Calculated properties

r2SCAN and r2SCAN+rVV10 gives ZnCl2 (I-42d) a highest polar longitudinal frequency of 327 cm-1.
r2SCAN predicts that NaNbSe<sub>2</sub> (P6<sub>3</sub>/mmc, #194) has a highest polar longitudinal frequency of 310 cm-1.